Simulation summary

Sr2MgTeO6 [C2/m] / r2SCAN / average of the 4 shortest interatomic distances from the Mg site: 2.066 Å